Simulation summary

VP<sub>4</sub>O<sub>12</sub> [C2/c, no. 15]; r²SCAN+U; unit cell volume 838.4 Å³; number of atoms in the cell 68
tin arsenide [C2/m, no. 12]; optB88-vdW; unit-cell volume (24 atoms) 712.5 Å³
Hf<sub>4</sub>Mn [Ibam, no. 72]; PBEsol; unit cell volume 393.4 Å³; number of formula units Z 4
Rb31BaAcTi7O32 [P1]; r²SCANh; unit cell volume 1575 Å³; number of formula units Z 1
PtSbSe [P3m1, no. 156]; MS-PBEl; conventional cell volume (Z = 1) 65.26 Å³
Rb3K5Be8O12 [Pm]; r²SCAN+rVV10; unit cell volume 394.2 Å³; number of formula units Z 1
Fr<sub>2</sub>PdS<sub>2</sub> [Immm, no. 71]; r²SCAN+rVV10; unit cell volume 298.6 Å³; number of formula units Z 2
Sr<sub>4</sub>NiPdCu<sub>2</sub> [Pm, no. 6]; r2SCAN; unit-cell volume (8 atoms) 249.0 Å³